Simulation summary

Pr2(HPO3)3·H2O in P21/c, monoclinic, Pr_i; r2SCAN with HSE06 band edges; number of unpaired spins in the +3 charge state (4f electrons not counted) 0.00; number of unpaired spins in the +2 charge state (4f electrons not counted) 1; number of unpaired spins in the +1 charge state (4f electrons not counted) 0.00; number of unpaired spins in the 0 charge state (4f electrons not counted) 1; number of unpaired spins in the -1 charge state (4f electrons not counted) 0.00; number of unpaired spins in the -2 charge state (4f electrons not counted) 1